Computed values

AgPtCu2 (space group P2/c)
functional: r2SCAN
unit cell volume: 113.1 Å³
number of formula units Z: 2
volume per atom: 14.14 Å³